r2SCAN with HSE06 band edges predicts that Nb on Al's site in BaAlNbO5 (C2/c) (remark: further charges may be stable) has a unpaired electrons (charge +2) of 0.00 and a unpaired electrons (charge +1) of 1.
r2SCAN with HSE06 band edges gives Ta on Ti's site in Ba3Ti2O7 (Fmm2) (remark: further charges may be stable) a unpaired electrons (charge +1) of 0.00 and a unpaired electrons (charge 0) of 1.